DFT results

r2SCAN run on ZrTi5N6 (C2/m, no. 12) finished: resistivity times mean free path along worst axis = 8.09 ×10⁻¹⁶ Ω m²